DFT results

r²SCAN+U shifted to the HSE06 gap run on Na4FeAl3O8 in P1 finished: refractive index at long wavelengths = 1.62, electronic permittivity = 2.61, refractive index at 589 nm = 1.64, birefringence at long wavelengths = 0.008, birefringence at 589 nm = 0.008, Abbe number = 38
r²SCAN+rVV10 shifted to the HSE06 gap run on C5H3NO3S in Pna21 finished: refractive index at long wavelengths = 1.91, electronic permittivity = 3.64, refractive index at 589 nm = 2.00, birefringence at long wavelengths = 0.397, birefringence at 589 nm = 0.512, Abbe number = 11
r²SCAN+rVV10 shifted to the HSE06 gap run on C4H4AgN3O2 in Pca21 finished: refractive index at long wavelengths = 1.75, electronic permittivity = 3.06, refractive index at 589 nm = 1.78, birefringence at long wavelengths = 0.215, birefringence at 589 nm = 0.231, Abbe number = 39
r²SCAN+rVV10 shifted to the HSE06 gap run on C8H16CuF6N4O4V in P2/c, monoclinic finished: refractive index at long wavelengths = 1.61, electronic permittivity = 2.60, refractive index at 589 nm = 1.64, birefringence at long wavelengths = 0.060, birefringence at 589 nm = 0.064, Abbe number = 34
r²SCAN+rVV10 shifted to the HSE06 gap run on wurtzite zinc polonide finished: refractive index at long wavelengths = 3.23, electronic permittivity = 10.5, refractive index at 589 nm = 3.41, birefringence at long wavelengths = 0.033, birefringence at 589 nm = 0.025, onset of direct absorption at 1 per μm = 0.63 eV
r²SCAN shifted to the HSE06 gap run on YbBi2O4Cl in P4/mmm, tetragonal finished: refractive index at long wavelengths = 2.14, electronic permittivity = 4.60, refractive index at 589 nm = 2.21, birefringence at long wavelengths = 0.079, birefringence at 589 nm = 0.084, onset of direct absorption at 1 per μm = 3.41 eV
r²SCAN+rVV10 shifted to the HSE06 gap run on Cs3Pb2I2Cl5 in I4/mmm, tetragonal finished: refractive index at long wavelengths = 1.93, electronic permittivity = 3.74, refractive index at 589 nm = 2.03, birefringence at long wavelengths = 0.083, birefringence at 589 nm = 0.099, Abbe number = 12
r²SCAN+rVV10 shifted to the HSE06 gap run on As2P in Cm finished: refractive index at long wavelengths = 3.54, electronic permittivity = 12.5, refractive index at 589 nm = 4.05, birefringence at long wavelengths = 0.407, birefringence at 589 nm = 0.511, onset of direct absorption at 1 per μm = 1.09 eV